Calculated properties

| formula | space group | theory | result |
|---|---|---|---|
| CsAu2RhCl6 | R-3 | DFT (r2SCAN) | conventional cell volume (hexagonal axes, 30 atoms) 910.8 Å³ |
| Mn3Ga | Pm-3m | MACE-MPA-0 (machine-learned potential) | unit cell volume (Z = 1) 51.26 Å³ |